Computed values

| crystal | symmetry | theory | result |
|---|---|---|---|
| ordered Cs1.5Rb0.5MgPb | Pm | r2SCAN shifted to the HSE06 gap + spin-orbit coupling | n(0) 3.50; ε_inf 12.2; refractive index at 589 nm 2.63; birefringence in the long-wavelength limit 0.673; birefringence at 589 nm 0.600; direct absorption onset at α = 1 μm⁻¹ 0.57 eV |
| CsRb2KV2O7 | C2/m | r2SCAN shifted to the HSE06 gap | n(0) 1.76; ε_inf 3.10; refractive index at 589 nm 1.80; birefringence in the long-wavelength limit 0.098; birefringence at 589 nm 0.103; Abbe no. 30 |
| ordered Mg0.5Zn0.5S | P-4m2 | r2SCAN shifted to the HSE06 gap | n(0) 2.12; ε_inf 4.50; refractive index at 589 nm 2.19; birefringence in the long-wavelength limit 0.013; birefringence at 589 nm 0.015; Abbe no. 22 |
| Mg2TaN3 | C2/c | r2SCAN shifted to the HSE06 gap | n(0) 2.35; ε_inf 5.50; refractive index at 589 nm 2.46; birefringence in the long-wavelength limit 0.201; birefringence at 589 nm 0.258; Abbe no. 15 |
| RbBiCu2F8 | I422 | r2SCAN shifted to the HSE06 gap | n(0) 1.58; ε_inf 2.51; refractive index at 589 nm 1.60; birefringence in the long-wavelength limit 0.027; birefringence at 589 nm 0.032; Abbe no. 46 |
| FeZr3F15 | R-3c | r2SCAN+U shifted to the HSE06 gap | n(0) 1.60; ε_inf 2.57; refractive index at 589 nm 1.62; birefringence in the long-wavelength limit 0.006; birefringence at 589 nm 0.006; Abbe no. 59 |
| CoRhF6 | C2 | r2SCAN+U shifted to the HSE06 gap | n(0) 2.34; ε_inf 5.48; birefringence in the long-wavelength limit 0.484; birefringence at 589 nm 1.009; direct absorption onset at α = 1 μm⁻¹ 1.13 eV; calculated optical absorption onset relative to E_g 0.16 eV |
| MnScAlS4 | Imma | r2SCAN shifted to the HSE06 gap | n(0) 2.48; ε_inf 6.13; refractive index at 589 nm 2.67; birefringence in the long-wavelength limit 0.049; birefringence at 589 nm 0.067; direct absorption onset at α = 1 μm⁻¹ 2.38 eV |
| Bi2AlS4I | C2/m | r2SCAN shifted to the HSE06 gap + spin-orbit coupling | n(0) 3.08; ε_inf 9.46; refractive index at 589 nm 3.66; birefringence in the long-wavelength limit 0.377; birefringence at 589 nm 0.664; direct absorption onset at α = 1 μm⁻¹ 1.66 eV |
| YCuMgSe3 | Cmcm | r2SCAN shifted to the HSE06 gap | n(0) 2.74; ε_inf 7.52; refractive index at 589 nm 3.07; birefringence in the long-wavelength limit 0.058; birefringence at 589 nm 0.148; direct absorption onset at α = 1 μm⁻¹ 2.18 eV |
| EuHP4O12 | P-1 | r2SCAN shifted to the HSE06 gap | n(0) 1.56; ε_inf 2.44; refractive index at 589 nm 1.57; birefringence in the long-wavelength limit 0.045; birefringence at 589 nm 0.050; Abbe no. 58 |
| Na2SrV4O12 | P4/nbm | r2SCAN shifted to the HSE06 gap | n(0) 1.92; ε_inf 3.68; refractive index at 589 nm 1.97; birefringence in the long-wavelength limit 0.017; birefringence at 589 nm 0.010; Abbe no. 23 |